First-principles data

| crystal | space group | functional | magnetic moment [μB per formula unit] |
|---|---|---|---|
| InAl31C16Se8S8 | No. 1 | r2SCANh | 0.00 |
| LaPtSb | F-43m | DFT-r2SCAN | 0.00 |